First-principles data

compound & symmetry & method & average formation energy E_f for a vacancy set [eV] \\
\hline
Ba2SrIr & Immm & r2SCAN+rVV10 & 1.58 \\
Al1 Co2 Hf1 & Fm-3m & DFT (r2SCAN) & 1.76 \\
Ge3 La7 & P63mc & DFT (r2SCAN) & 1.57 \\